Computed values

compound	space group	case	functional	result
Mg2TaN3	Cmc21	start: r²SCAN	G₀W₀@r2SCAN	least direct gap by G0W0 from r2SCAN 4.89 eV; excess of the least direct gap over the band gap by G0W0 from r2SCAN 0.20 eV
Co2TiGe	Fm-3m	-	DFT-r2SCAN	plasma frequency 2.95 eV; rms Fermi velocity 4.57 ×10⁵ m/s; resistivity times mean free path 26.1 ×10⁻¹⁶ Ω m²; spin polarisation of current 100 %
CsWCl6	C2/c	-	r2SCAN+U+rVV10	electron density of states mass 7.0 m_e; effective density of conduction states at 300 K 4.6e+20 per cm³; distance to the next conduction band of its spin 0.01 eV; hole mass 8.7 m_e; hole density of states mass 8.8 m_e; effective density of valence states at 300 K 6.5e+20 per cm³
ordered Mg0.75Hg0.25Te	P-43m	Al-on-Mg substitution (AlMg)	DFT-HSE06	transition level above valence band (+1/0) 1.96 eV; transition level below conduction band (+1/0) 0.03 eV